Formula, Space group, Case, Method, Remark, Surface energy γ [J m⁻²]
Co3Si(001) slab, Cmcm, 10.9 Å thick layer, CHGNet 0.3.0 (machine-learned potential), -, 1.5
Sr16Bi8AuSc7O48(001) slab, P-1, -, r2SCAN, may be polar, 1.1
NiTe, I4/m, "(100) surface, 9.0 Å film", PET-OMat-S (machine-learned potential), -, 0.6
AgInGeTe4(001) slab, I-4, -, r2SCAN, -, 0.3
MgZn2Te3(13-3) slab, Cc, -, r2SCAN, -, 0.3
Zn2GaAsN4(010) slab, Pmn2_1, -, r2SCAN, -, 1.2
CsKPdP2, Cmcm, (110) surface, r²SCAN+rVV10, -, 0.4
Ca3Zn2Ge3, Cmcm, (010) surface, r2SCAN, -, 0.6
tetragonal triiron boride(001) slab, I-4, -, r2SCAN, -, 2.7
Ni4Zn2AlGe(112) slab, P4/mmm, non-spin-polarized, r2SCAN, -, 1.4
wurtzite BP, P63mc, "(10-10) surface, 8.3 Å film", r²SCAN+D4, doubtful: it includes the strain energy of another functional's geometry, 1.8
PbSnS3(100) slab, Pnma, terminated by Pb over S, r²SCAN+rVV10, -, 0.6